crystal; space group; theory; result
HfP₂Se₇; Fdd2; r²SCAN+rVV10; cell volume per atom 30.2 A^3/atom
La₃Rb₄ScSe₈; R3̄m; r²SCAN+rVV10 shifted to the HSE06 gap; "refractive index extrapolated to infinite wavelength 2.28; ion-clamped dielectric constant 5.18; refractive index n (λ = 589 nm) 2.44; Δn(λ → ∞) 0.130; birefringence Δn at 589 nm 0.186; direct-transition absorption onset at α = 1 × 10⁴ cm⁻¹ 3.03 eV"
B₃Ca₄HoO₁₀; Cm; r2SCAN; "phonon free energy at 50 K 86 meV atom⁻¹; phonon free energy at 100 K 85 meV atom⁻¹; phonon free energy at 200 K 76 meV atom⁻¹; phonon free energy at 298 K 61 meV atom⁻¹; phonon free energy at 600 K -18 meV atom⁻¹; phonon free energy at 1000 K -175 meV atom⁻¹"
BiInPd₂; P4/mmm; r2SCAN; "electron occupation of the 6s subshell per bismuth atom 1.9; centre of gravity of the occupied Bi 6s states with respect to the Fermi energy -10.69 eV; electron occupation of the 6p subshell per bismuth atom 3.0; centre of gravity of the occupied Bi 6p states with respect to the Fermi energy -3.49 eV"